First-principles data

At the the study of adsorption in HSE06+D4 (starting from r2SCAN+rVV10's structures) level, the (110) surface of orthorhombic SiS2 [Ibam] shows an adsorption energy of CO by HSE06+D4 of -0.17 eV.
At the the study of adsorption in HSE06+D4 (starting from r2SCAN's structures) level, the (100) surface of Ni2SiO4 [Pnma] shows an adsorption energy of CO by HSE06+D4 of -0.16 eV.
At the the study of adsorption in HSE06+D4 (starting from r2SCAN's structures) level, the (001) stannite CuZn2GaSe4 surface [I-42m] (slab: large) shows an adsorption energy of CO by HSE06+D4 of -0.27 eV.